Calculated properties

| crystal | symmetry | system | theory | remark | result | experimental value |
|---|---|---|---|---|---|---|
| beta-PrZnPO | R-3m, no. 166 | - | r2SCAN meta-GGA | - | vibrational entropy (50 K) 9.2 J/(mol K); vibrational entropy (100 K) 33.2 J/(mol K); vibrational entropy (200 K) 77.6 J/(mol K); vibrational entropy (298 K) 110.8 J/(mol K); vibrational entropy (600 K) 176.0 J/(mol K); vibrational entropy (1000 K) 226.0 J/(mol K) | - |
| Lu2HfIr3 | P4/mmm, no. 123 | - | r2SCAN meta-GGA | - | energy above hull 2 meV/atom; cohesive energy 7.09 eV/atom; states at Fermi level 0.37 per eV per atom; unenhanced Sommerfeld coefficient 5.22 mJ/(mol K²); density 16.75 g/cm³; formation energy with spin-orbit coupling -1.018 eV/atom | - |
| LaNb6Sn6 | Immm, no. 71 | - | r2SCAN meta-GGA | - | energy above hull 0.0 meV/atom; cohesive energy 5.13 eV/atom; states at Fermi level 0.31 per eV per atom; unenhanced Sommerfeld coefficient 9.5 mJ/(mol K²); density 8.28 g/cm³; formation energy with spin-orbit coupling -0.356 eV/atom | - |
| SrMgAu2Si | I-4m2 | - | r2SCAN meta-GGA | - | energy above hull 99 meV/atom; cohesive energy 3.58 eV/atom; states at Fermi level 0.41 per eV per atom; unenhanced Sommerfeld coefficient 4.85 mJ/(mol K²); density 8.19 g/cm³; formation energy with spin-orbit coupling -0.602 eV/atom | - |
| Ba2Pd2Sb | C2/c, no. 15 | - | r²SCAN+rVV10 | - | energy above hull 83 meV/atom; cohesive energy 4.08 eV/atom; states at Fermi level 0.53 per eV per atom; unenhanced Sommerfeld coefficient 6.20 mJ/(mol K²); density 7.47 g/cm³; formation energy with spin-orbit coupling -0.847 eV/atom | - |
| YCuZnAl2 | I4mm, no. 107 | - | r2SCAN meta-GGA | - | energy above hull 0.0 meV/atom; cohesive energy 3.82 eV/atom; states at Fermi level 0.34 per eV per atom; unenhanced Sommerfeld coefficient 3.95 mJ/(mol K²); density 5.13 g/cm³ | - |
| La2Mg15In2 | R-3m, no. 166 | - | r2SCAN meta-GGA | - | energy above hull 27 meV/atom; cohesive energy 2.16 eV/atom; states at Fermi level 0.30 per eV per atom; unenhanced Sommerfeld coefficient 13.5 mJ/(mol K²); density 3.11 g/cm³ | - |
| CoBi3 with 10/24 of the Bi sublattice occupied by Al | - | - | r2SCAN meta-GGA | it fails the test of stability | volume change on forming from the elements 5.62 %; heat of formation 0.1156 eV/atom; energy above competing phases 0.4020 eV/atom | - |
| Mg3HgO4 | Pmn21, no. 31 | - | r2SCAN meta-GGA | - | isochoric heat capacity (50 K) 26.4 J/(mol K); isochoric heat capacity (100 K) 58.4 J/(mol K); isochoric heat capacity (200 K) 119.2 J/(mol K); isochoric heat capacity (298 K) 152.8 J/(mol K); isochoric heat capacity (600 K) 185.6 J/(mol K); isochoric heat capacity (1000 K) 194.4 J/(mol K) | - |
| SrV4O9 | P4/n | element: Sr | a learned potential, harmonic, on a structure that the potential relaxed and DFT didn't | - | ratio of the lowest phonon gap's upper edge to its lower (1 if there is no gap) by a learned potential 1.34; zero-point energy by a learned potential 75.0 meV per atom; vibrational entropy at 298 K by a learned potential 255 J/(mol K); mean frequency of Sr's vibrations by a learned potential 146 cm⁻¹ | - |
| NbAuIn2 | P4/mmm, no. 123 | - | r2SCAN meta-GGA | - | energy above hull 108 meV/atom; cohesive energy 3.80 eV/atom; states at Fermi level 0.25 per eV per atom; unenhanced Sommerfeld coefficient 2.40 mJ/(mol K²); density 11.18 g/cm³; formation energy with spin-orbit coupling -0.147 eV/atom | - |
| Na4UHf3S8 | R-3m, no. 166 | - | r2SCAN meta-GGA | - | energy above hull 45 meV/atom; cohesive energy 4.96 eV/atom; states at Fermi level 0.24 per eV per atom; unenhanced Sommerfeld coefficient 9.1 mJ/(mol K²); density 5.74 g/cm³; formation energy with spin-orbit coupling -1.672 eV/atom | - |
| Ti4RhC2S | P-6m2, no. 187 | - | r2SCAN meta-GGA | - | energy above hull 84 meV/atom; cohesive energy 6.38 eV/atom; states at Fermi level 0.27 per eV per atom; unenhanced Sommerfeld coefficient 5.12 mJ/(mol K²); density 5.79 g/cm³ | - |
| Ho2RhSi3 | P63/mmc, no. 194 | - | r2SCAN meta-GGA | - | energy above hull 0.0 meV/atom; states at Fermi level 0.25 per eV per atom; unenhanced Sommerfeld coefficient 3.54 mJ/(mol K²); density 7.67 g/cm³ | - |
| Cs4AuF | Cmcm, no. 63 | - | r2SCAN meta-GGA | - | energy above hull 56 meV/atom; cohesive energy 2.19 eV/atom; states at Fermi level 0.49 per eV per atom; unenhanced Sommerfeld coefficient 6.96 mJ/(mol K²); density 3.02 g/cm³; formation energy with spin-orbit coupling -1.003 eV/atom | - |
| V2Ir3Pt3 | Pm | - | r2SCAN meta-GGA | - | energy above hull 71 meV/atom; cohesive energy 6.44 eV/atom; states at Fermi level 0.69 per eV per atom; unenhanced Sommerfeld coefficient 13.04 mJ/(mol K²); density 18.49 g/cm³; formation energy with spin-orbit coupling -0.462 eV/atom | - |
| praseodymium oxysulfide (Pr2O2S) | P-3m1, no. 164 | - | r2SCAN meta-GGA | - | vibrational entropy (50 K) 9.0 J/(mol K); vibrational entropy (100 K) 34.5 J/(mol K); vibrational entropy (200 K) 86.0 J/(mol K); vibrational entropy (298 K) 126.5 J/(mol K); vibrational entropy (600 K) 207.0 J/(mol K); vibrational entropy (1000 K) 269.5 J/(mol K) | - |
| indium monosulfide (InS) | Pnnm, no. 58 | - | r2SCAN meta-GGA | - | vibrational entropy (50 K) 10.4 J/(mol K); vibrational entropy (100 K) 26.2 J/(mol K); vibrational entropy (200 K) 51.8 J/(mol K); vibrational entropy (298 K) 69.6 J/(mol K); vibrational entropy (600 K) 103.0 J/(mol K); vibrational entropy (1000 K) 128.2 J/(mol K) | standard entropy 67 J/(mol K) (298.15 K) |
| Mo2AlC | R-3m, no. 166 | keeping the Ti2AlC lattice | PBEsol+DMFT | - | electronic heat capacity coefficient γ 13.468 mJ/(mol K²) | - |
| MnFeCoPt | I-4m2, no. 119 | keeping the MnFeCoNi lattice | PBEsol+DMFT | - | electronic heat capacity coefficient γ 33.252 mJ/(mol K²) | - |
| Ni3Pt13 | Amm2, no. 38 | - | r2SCAN meta-GGA | - | energy above hull 23 meV/atom; cohesive energy 5.54 eV/atom; states at Fermi level 1.11 per eV per atom; unenhanced Sommerfeld coefficient 41.8 mJ/(mol K²); density 19.24 g/cm³; formation energy with spin-orbit coupling -0.048 eV/atom | - |
| RuIr | P4/mmm, no. 123 | - | PET-OMAD-S (machine-learned potential) | - | entropy at 298.15 K 62.98 J/(mol K) | - |
| CaSnS2 | P21/m | - | r²SCAN+rVV10 | - | vibrational entropy (50 K) 16.4 J/(mol K); vibrational entropy (100 K) 47.6 J/(mol K); vibrational entropy (200 K) 100.8 J/(mol K); vibrational entropy (298 K) 136.8 J/(mol K); vibrational entropy (600 K) 204.4 J/(mol K); vibrational entropy (1000 K) 254.8 J/(mol K) | - |
| Cr4AlSi | P4/mmm, no. 123 | - | r2SCAN meta-GGA | - | energy above hull 87 meV/atom; cohesive energy 3.80 eV/atom; states at Fermi level 0.43 per eV per atom; unenhanced Sommerfeld coefficient 6.12 mJ/(mol K²); density 5.80 g/cm³ | - |